Calculated properties

[r²SCAN+rVV10] C12H8Br2N2O2Ru (space group Pc, monoclinic): electrons per atom (filled shells, N 2p) = 3.4, band centre from the valence band top (filled shells, N 2p) = -5.25 eV, electrons per atom (filled shells, H 1s) = 0.7, band centre from the valence band top (filled shells, H 1s) = -6.23 eV, electrons per atom (filled shells, Ru 4d) = 6.8, band centre from the valence band top (filled shells, Ru 4d) = -2.72 eV